Simulation summary

Calculations on CaGeSb2 [P4/mmm] with DFT (PBEsol) yield a volume of the unit cell of 97.32 Å³ and a number of formula units Z of 1.

Calculations on SbPbPO6 [P312] with DFT (PBE) yield a volume of the unit cell (Z = 1) of 120.3 Å³.

Calculations on In6Al2Sb5As3 [Cm] with DFT (PBEsol) yield a volume of the unit cell of 980.5 Å³ and a number of formula units Z of 2.

With r2SCAN meta-GGA, we obtain for ZnHg5Te6 [P31m] a volume of the unit cell of 411.8 Å³ and a number of formula units Z of 1.

With r²SCAN+D4, we obtain for Nb2TeO7 [P2_1/c] a volume of the unit cell of 505.6 Å³ and a number of formula units Z of 4.

With DFT (PBEsol), we obtain for LaScO2 [R-3m] a volume of the unit cell (hexagonal axes) of 228.4 Å³ and a number of atoms in the cell of 12.

With HSE06 hybrid DFT, we obtain for La2AlGaO6 [R-3] a volume of the unit cell (hexagonal axes) of 338.5 Å³, a number of formula units Z of 3 and a volume per atom of 11.28 Å³.

With r2SCAN meta-GGA, we obtain for divanadium pentoxide (V2O5) [Pmma] a volume of the unit cell of 158.9 Å³ and a number of atoms in the cell of 14.

With vdW-DF, we obtain for Ta4VC2N3 [P3m1] a volume of the unit cell of 110.7 Å³ and a number of formula units Z of 1.

With r²SCAN+rVV10, we obtain for BaIn2Sb2 [P6_3/mmc] a volume of the unit cell (10 atoms) of 353.2 Å³ and a volume per atom of 35.32 Å³.

With r2SCAN meta-GGA, we obtain for Cd3ZnS3Se [Cm] a volume of the unit cell of 394.7 Å³ and a number of atoms in the cell of 16.

With r2SCAN meta-GGA, we obtain for scandium oxysulphide (Sc2O2S) [P6_3/mmc] a volume of the unit cell (10 atoms) of 135.1 Å³.

With MACE-MPA-0 (machine-learned potential), we obtain for ordered Sc0.5Al0.5N [P4/mmm] a volume of the unit cell of 40.95 Å³, a number of atoms in the cell of 4 and a volume per atom of 10.24 Å³.

Calculations on Hf4InAlC2 [P-6m2] with DFT (PBEsol) yield a volume of the unit cell of 133.8 Å³ and a number of formula units Z of 1.

Calculations on KCa2Sb2 [I4/mmm] with r2SCAN meta-GGA yield a volume of the unit cell of 374.2 Å³ and a number of atoms in the cell of 10.

With r2SCAN meta-GGA, we obtain for TlPb4Se5 [I4/m] a volume of the unit cell (20 atoms) of 583.2 Å³ and a volume per atom of 29.16 Å³.